Ga3AlSb4 (space group P-43m) | r²SCAN+SOC (remark: The undoped crystal's own electrons and holes change the coefficient by 10 μV/K or more up to 10¹⁸ per cm³ at 600 K and up to 10¹⁹ at 900 K, and the second set's often at heavier doping and lower temperature too. Those values, of which some even have their sign reversed, hang on the gap, and on giving electrons and holes the same relaxation time. r2SCAN usually makes a gap too narrow. HSE06 gives these bands a gap of 0.83 eV) | intrinsic Seebeck coefficient at 300 K: -308 uV/K | intrinsic Seebeck coefficient at 600 K: -198 uV/K | intrinsic Seebeck coefficient at 900 K: -156 uV/K